Calculated properties

r2SCAN + SOC predicts that RbCaCdCl5 in C2/c, no. 15 has a SOC-induced valence-band spin splitting of 0.00 meV, a linear spin-splitting coefficient for holes of 0.00 eV Å, a CB spin splitting of 0.00 meV and a spin-splitting coefficient α for conduction electrons of 0.00 eV Å.
r2SCAN + SOC predicts that C9H27Si3Sn in R32 has a SOC-induced valence-band spin splitting of 0.00 meV and a CB spin splitting of 0.00 meV.
r2SCAN + SOC gives GaAl3N4 in Cm a SOC-induced valence-band spin splitting of 3 meV, a linear spin-splitting coefficient for holes of 0.06 eV Å and a CB spin splitting of 0.00 meV.
r2SCAN + SOC predicts that Na2AsBr5 in C2, no. 5 has a SOC-induced valence-band spin splitting of 26 meV and a CB spin splitting of 2 meV.